DFT results

r2SCAN+rVV10 gives neutral V_K in Cr1 F5 K2 O1 in C2/c (periodic cell with 36 atoms) a cell spin magnetic moment of 3 μ_B and a largest on-site spin moment of 0.780 μ_B.
mTASK predicts that neutral V_Cd in Cd1 Ge1 In2 N4 in I-42m (periodic cell with 32 atoms) has a cell spin magnetic moment of 2 μ_B and a largest on-site spin moment of 0.438 μ_B.